Simulation summary

Mg6TiO8 (Fm-3m), interstitial H, in the growth that favours it most
functional: r2SCAN with HSE06 band edges
formation energy with Fermi level at valence band top (charge +1): -2.31 eV
formation energy with Fermi level at valence band top (charge 0): 2.29 eV
formation energy with Fermi level at valence band top (charge -1): 8.23 eV

CuCo₂(AsO₄)₂ (P1̄)
functional: r2SCAN+U
vibrational free energy (50 K): 72 meV/atom
vibrational free energy (100 K): 70 meV/atom
vibrational free energy (200 K): 61 meV/atom
vibrational free energy (298 K): 44 meV/atom
vibrational free energy (600 K): -41 meV/atom
vibrational free energy (1000 K): -208 meV/atom

C₂F₆ (C2/m)
functional: rev-vdW-DF2
magnetic moment: 0.00 μB/atom

NiInF6 (P-1), at 300 K
functional: r2SCAN+U
cubic forces at classical thermal displacements percent of harmonic: 20
four phonon percent of heat carrying phonons scattering: 10
tunnelling percent of conductivity: 6